DFT results

C10H14O4Pt [P-1], +0.5% biaxial strain in the (001) plane | rVV10 | electron effective mass m* 2.96 m0
C7H5ClN4O [P21/c] | r2SCAN+rVV10 | electron effective mass m* 6.20 m0